DFT results

[GGA-PBEsol] Ru5Cu3 (space group Amm2): cell volume = 204.1 Å³, number of atoms in the cell = 16
[r2SCAN+rVV10] CsAu₃Cd₄ (space group #123): unit cell volume (Z = 1) = 201.4 Å³
[HSE] Pt₄Sb (space group #87): unit cell volume (10 atoms) = 162.8 Å³
[PET-MAD-S 1.6 (machine-learned potential)] BaCd₂Sb₂ (space group #164): cell volume (Z = 1) = 163.5 Å³, volume per atom = 32.70 Å³
[GGA-PBEsol] Li2CdPb (space group Fm-3m): unit cell volume (Z = 4) = 303.9 Å³
[r²SCAN] ordered ZnS₀.₅Se₀.₂₅Te₀.₂₅ (space group #82): unit-cell volume = 358.2 Å³, number of atoms in the cell = 16
[MS0] NbRu₅ (space group #189): cell volume V (Z = 1) = 84.44 Å³
[PET-OMat-S (machine-learned potential)] YbPt5 (space group P6/mmm): volume of the unit cell (6 atoms) = 109.4 Å³
[r²SCAN] Rb₆K₁₂Tm₅AgV₁₂O₄₈ (space group #12): volume of the unit cell = 2732 Å³, number of formula units Z = 2
[GGA-PBEsol] Hf₄TiVN₄ (space group #8): unit cell volume (Z = 2) = 251.0 Å³, volume per atom = 12.55 Å³
[MACE-MPA-0 (machine-learned potential)] ZnSn₃O₄ (space group #123): unit cell volume (Z = 1) = 146.0 Å³
[GGA-PBE] SbBa₃ (space group #225): unit cell volume = 676.8 Å³, number of formula units Z = 4
[PET-OMAD-S (machine-learned potential)] Cu₂HfP₂ (space group #164): unit cell volume = 74.29 Å³, number of formula units Z = 1
[r²SCAN] BaCu₅As₃ (space group #63): volume of the unit cell = 619.2 Å³, number of formula units Z = 4
[PET-MAD-S 1.6+D3(BJ) (machine-learned potential)] rhombohedral antimony telluride: cell volume (hexagonal axes) = 493.3 Å³, number of atoms in the cell = 15
[r²SCAN] Ti₂Si (space group #140): cell volume V = 185.1 Å³, number of formula units Z = 4, volume per atom = 15.42 Å³
[GGA-PBE] Co₃Pt₂Cu₂ (space group #139): cell volume (14 atoms) = 177.8 Å³
[GFN1-xTB (tight binding)] Al₃BAs₂P₂ (space group #8): volume of the conventional unit cell = 305.5 Å³, number of formula units Z = 2
[HSE] ordered Ge₀.₂₅Si₀.₇₅ (space group #122): conventional cell volume = 330.4 Å³, number of atoms in the cell = 16
[LAK] magnesium germanium nitride (MgGeN₂) (space group #156): volume of the conventional unit cell = 48.78 Å³, number of formula units Z = 1
[r²SCAN] Ti6CSb2 (space group Fm-3m): volume of the conventional unit cell (Z = 4) = 581.0 Å³
[PBE+D3(BJ)] Mo₃WSe₈ (space group #25): conventional cell volume = 236.6 Å³, number of formula units Z = 1, volume per atom = 19.71 Å³
[GGA-PBEsol] La₄PTe₃ (space group #139): unit cell volume (16 atoms) = 499.5 Å³
[r²SCAN] V₂Sb (space group #129): conventional cell volume = 110.8 Å³, number of atoms in the cell = 6
[HSE] SrAg₃Al₂ (space group #191): unit cell volume = 126.1 Å³, number of atoms in the cell = 6, volume per atom = 21.02 Å³
[r²SCAN] CdHg₃STe₃ (space group #38): volume of the conventional unit cell = 526.0 Å³, number of formula units Z = 2, volume per atom = 32.88 Å³
[GGA-PBEsol] K4Ga3BC4 (space group Imm2): unit cell volume (24 atoms) = 387.0 Å³
[r2SCAN+rVV10] ZrAuIn (space group #189): volume of the unit cell = 181.1 Å³, number of formula units Z = 3
[GGA-PBE] LiScGeO₄ (space group #74): volume of the conventional unit cell (Z = 4) = 301.6 Å³
[GGA-PBEsol] anti-Ruddlesden–Popper Ba4As2O (space group I4/mmm): unit cell volume = 454.8 Å³, number of formula units Z = 2, volume per atom = 32.49 Å³
[GGA-PBEsol] PtB (space group Fmmm): volume of the conventional unit cell (Z = 8) = 216.8 Å³, volume per atom = 13.55 Å³
[RPBE] B2 ruthenium monosilicide: unit cell volume = 25.64 Å³, number of formula units Z = 1